Simulation summary

V8Cr2Ir (C2/m) | DFT-r2SCAN | elastic modulus c44: 77.2 GPa | elastic modulus c55: 106 GPa | elastic modulus c66: 84.6 GPa | elastic modulus c15: 18.6 GPa | elastic modulus c25: -25.1 GPa | elastic modulus c35: 7.6 GPa
cubic yttrium iron germanide (Y4Fe7Ge6) (Im-3m, No. 229) | DFT-r2SCAN | elastic modulus c11: 170 GPa | elastic modulus c12: 55.8 GPa | elastic modulus c44: 71.5 GPa
scheelite-type ZrSiO4 | SCAN | calculated bandgap: 4.72 eV; vs observed: ZrSiO4 (amorphous): band gap = 6.0 eV
monoclinic calcium silver scandium sulfide (CaAgScS3) (P21/m, No. 11) | DFT-r2SCAN | largest ωLO among the polar modes: 349 cm⁻¹
La4InTe2Se (P2/m) | r²SCAN+rVV10 | elastic modulus c11: 93.4 GPa | elastic modulus c12: 33.8 GPa | elastic modulus c13: 42.8 GPa | elastic modulus c22: 84.4 GPa | elastic modulus c23: 50.1 GPa | elastic modulus c33: 80.7 GPa
Pd6Au5Sb (Immm) | DFT-r2SCAN | mean Pd Bader volume: 15.5 Å^3 | mean Au Bader volume: 17.8 Å^3 | mean Sb Bader volume: 16.1 Å^3
monoclinic HfPd8Ga2 intermetallic (C2/m, No. 12) | DFT-r2SCAN | atomic volume: 15.2 Å^3/atom
monoclinic TiCl4·5H2O (C2/c, No. 15) | r²SCAN+rVV10 | effective mass of holes at an angle of 14° to [10−1]: 8.1 m0 | b-axis hole effective mass: 10 m0 | effective mass of holes at an angle of 7° to [101]: 23 m0
orthorhombic lutetium titanium oxide (LuTiO3) (Pnma, No. 62) | r²SCAN+U | isochoric specific heat capacity (298 K): 0.362 J/(g K)
orthorhombic Y3SbP (Pnma, No. 62) | r²SCAN+rVV10 | total spin mag. moment incl. SO coupling: 0.23 μB per formula unit
SnS (Cmc21) | r²SCAN+rVV10 | electron effective mass along [010]: 0.12 m0 | electron effective mass along c: 0.64 m0 | electron effective mass along a: 0.90 m0; vs observed: SnS (orthorhombic, Pnma): electron mass = 0.45 m_e (density-of-states)
K4BaV2S8 (Ibam) | r²SCAN+rVV10 | K 3p electron count per atom (filled states): 6.0 | normalized first moment of the occupied K 3p projected density of states about the VBM: -13.02 eV | Ba 5p electron count per atom (filled states): 6.0 | normalized first moment of the occupied Ba 5p projected density of states about the VBM: -11.82 eV | V 3d electron count per atom (filled states): 3.7 | normalized first moment of the occupied V 3d projected density of states about the VBM: -2.32 eV